Crystal & Symmetry & Functional & Result \\
\hline
intermetallic TiTa5 & P21/m & EAM (force field) & volume of the conventional unit cell (Z = 2) 215.3 Å³ \\
Ca4Bi2O & I4/mmm & DFT-r2SCAN & cell volume 371.8 Å³; number of formula units Z 2 \\